{"compound": "SrNiPt", "space_group": "P63/mmc", "method": "r2SCAN meta-GGA", "C11 [GPa]": 179, "C12 [GPa]": 90.4, "C13 [GPa]": 41.9, "C33 [GPa]": 102, "C44 [GPa]": 30.6}
{"compound": "NaLiCdTe2", "space_group": "P3m1", "method": "r²SCAN+rVV10", "enthalpy of formation [eV per atom]": -0.92}
{"compound": "AgPbCl3", "space_group": "Cm", "method": "r²SCAN+rVV10", "calculated min. direct gap (incl. SOC) [eV]": 2.40}
{"compound": "MgCu2-type lanthanum dialuminide", "method": "vdW-DF3-opt2", "elastic constant C33 [GPa]": 143, "elastic constant C44 [GPa]": 41.2, "elastic constant C66 [GPa]": 41.2}
{"compound": "Zr5AlSb3", "space_group": "P63/mcm", "method": "r2SCAN meta-GGA", "axial strain εa (%) at a volume strain of 1%": 0.34, "axial strain εc (%) at a volume strain of 1%": 0.33}
{"compound": "Ba2Ag2SbP", "space_group": "P-6m2", "method": "HSE06 + spin-orbit coupling", "thermoelectric power of the undoped crystal parallel to the a axis at 300 K [μV/K]": 240, "thermoelectric power of the undoped crystal parallel to the a axis at 600 K [μV/K]": 100, "thermoelectric power of the undoped crystal parallel to the a axis at 900 K [μV/K]": 65, "intrinsic c-axis thermopower at 600 K [μV/K]": -61, "intrinsic c-axis thermopower at 900 K [μV/K]": -71}
{"compound": "RbNdO2(10-14) (R-3m) on top of CuInS2(110) (I-42d)", "method": "r²SCAN+rVV10 with HSE06 band edges", "remark": "4f levels left out", "VBO (RbNdO2 − CuInS2) [eV]": -0.779, "CBO (RbNdO2 − CuInS2) [eV]": 2.82}
{"compound": "Y2C (diyttrium carbide)", "space_group": "P-3m1", "method": "r²SCAN+rVV10", "real part of the dielectric constant at a wavelength of 633 nm": 3.8, "imaginary part of the dielectric constant at a wavelength of 633 nm": 6.6}
{"compound": "Zn(0001) coating on La2SiO5(100)", "method": "r²SCAN+rVV10", "remark": "this method failed a lab check: a work of adhesion's change between two substrates", "ideal work of separation [J/m2]": 0.76, "work of adhesion (lesser of the work of separation and twice the metal surface energy) [J/m2]": 0.76, "wetting angle [deg]": 71}
{"compound": "PrAuAl2", "space_group": "R-3m", "method": "r2SCAN meta-GGA", "remark": "4f moments left out", "magnetic moment [μ_B/atom]": 0.00}
{"compound": "Cs3Na2LaF9", "space_group": "P-3m1", "method": "HSE06 hybrid DFT", "calculated band gap in one spin channel [eV]": 8.84}
{"compound": "MgNi2TeO6", "space_group": "P21/c", "method": "r²SCAN+U", "m* of holes at 15° from the normal to (100) [m0]": 6.3, "b-axis hole effective mass [m0]": 6.6, "hole effective mass at 15° from the c axis [m0]": 28}
{"compound": "TiS2(0001) (P-3m1)/ZnGa2O4(111) (Fd-3m) junction", "method": "r²SCAN+rVV10", "ideal work of separation [J/m2]": 0.951, "shortest interatomic distance across the interface [Å]": 2.19, "potential step due to the interface dipole [eV]": 0.500}
{"compound": "TaO2F (tantalum dioxyfluoride)", "space_group": "Cc", "method": "r2SCAN meta-GGA", "main component Vzz of the EFG tensor at Ta [×10²¹ V/m²]": -44.3, "Ta quadrupolar asymmetry parameter ηQ": 0.21, "magnitude of CQ(Ta) [MHz]": 3394, "Ta NQR frequency ν_NQR (highest line) [MHz]": 724, "main component Vzz of the EFG tensor at F [×10²¹ V/m²]": 10.3, "F quadrupolar asymmetry parameter ηQ": 0.28}
{"compound": "CoPt3Mn4", "space_group": "C2/m", "method": "DFT (PBEsol)", "remark": "not the ground state", "mean atomic volume [A^3/atom]": 13.6}
{"compound": "Mg4Ti5MoO16", "space_group": "P1", "method": "r2SCAN meta-GGA", "magnetic moment [μ_B/atom]": 0.00}
{"compound": "TaW2Pt2", "space_group": "P4/mmm", "system": "(001) surface", "method": "r2SCAN meta-GGA", "surface energy σ [J/m2]": 2.26}
{"compound": "La2Tm3Ru2", "space_group": "P-1", "system": "(101) surface", "method": "DFT (PBEsol)", "WF [eV]": 2.87}
{"compound": "MgPdSn", "space_group": "F-43m", "system": "wavelength: 633, thickness: 10", "method": "PBEsol, from the optical spectrum", "plasma frequency of the conduction electrons [eV]": 7.45}
{"compound": "VWMoGe6", "space_group": "Fmm2", "system": "(100) surface, 9.3 Å thick film", "method": "DFT (PBEsol)", "electronic density of states near the Fermi level (within about 0.2 eV) [states/eV per atom]": 0.764, "electron spin polarization in an energy window around EF [%]": -3.48, "maximum local spin moment [μ_B]": 1.355}
{"compound": "Mn5Si2", "space_group": "P41212", "method": "r2SCAN meta-GGA", "ρ × λ (worst axis) [×10⁻¹⁶ Ω m²]": 73.3, "spin polarization P of the electric current [%]": 9}
{"compound": "AgCuMgSiTe4", "space_group": "Pc", "method": "r²SCAN+rVV10", "enthalpy of formation [eV per atom]": -0.31}
{"compound": "CuAuSn2Se4", "space_group": "Fmm2", "method": "r²SCAN+rVV10", "mean interband ε″ (800–2500 nm)": 18}
{"compound": "Zn4SiGeO8", "space_group": "F-43m", "method": "rigid-ion Morse (force field)", "mean atomic volume [A^3/atom]": 9.7}